DFT results

DFT (r2SCAN) gives La2Pd6Al (P-3m1, no. 164) an E_form of -0.88 eV atom⁻¹.